Calculated properties

At the r2SCAN level, CaNiGa4 in Cmcm, No. 63 shows a Bader volume averaged over Ca sites of 13.2 Å^3, a Bader volume averaged over Ni sites of 15.1 Å^3 and a Bader volume averaged over Ga sites of 18.6 Å^3.
At the r2SCAN level, AgSi2BO6 in C2/c, No. 15 shows a Bader volume averaged over Ag sites of 20.5 Å^3, a Bader volume averaged over Si sites of 2.7 Å^3, a Bader volume averaged over B sites of 1.1 Å^3 and a Bader volume averaged over O sites of 15.0 Å^3.